Computed values

PET-OMat-S (machine-learned potential) run on MnCu2Ag2ZnAl2 (space group P4mm), 1 + 1 superlattice finished: average volume per atom = 14.7 Å^3/atom
r²SCAN run on NaScCu2P2 (space group P-3m1, no. 164) finished: average volume per atom = 16.9 Å^3/atom
PBEsol run on RbMgP3O6 (space group R3, no. 146) finished: average volume per atom = 16.2 Å^3/atom
r²SCAN run on SrMg11 (space group I41/amd, no. 141) finished: average volume per atom = 25.4 Å^3/atom
PET-OMat-S (machine-learned potential) run on Ir7Ni (space group Fm-3m, no. 225), under uniaxial strain of +3% in the [110] direction finished: average volume per atom = 14.4 Å^3/atom
r2SCAN+rVV10 run on Y6P2Te3Se (space group C2/m, no. 12) finished: average volume per atom = 25.9 Å^3/atom
PBEsol run on FeCoPd6 (space group P4/mmm) finished: average volume per atom = 13.8 Å^3/atom
r2SCAN+U+rVV10 run on TiSbCO5 (space group P21/c, no. 14) finished: average volume per atom = 12.2 Å^3/atom
MACE-MPA-0+D3(BJ) (machine-learned potential) run on MgZnSe2 (space group P-6m2, no. 187) finished: average volume per atom = 23.1 Å^3/atom
HSE06 run on BaZn(O2)2 (space group F222, no. 22) finished: average volume per atom = 14.2 Å^3/atom
r2SCAN+rVV10+SOC run on In4AlAs5 (space group R3m) finished: average volume per atom = 27.0 Å^3/atom
PET-OMAD-S (machine-learned potential) run on CoRh2Se2O2 (space group Imma, no. 74) finished: average volume per atom = 13.4 Å^3/atom